Simulation summary

Rb2TeCl4Br2 in I4/mmm by r2SCAN → volume 32.1 Å³ per atom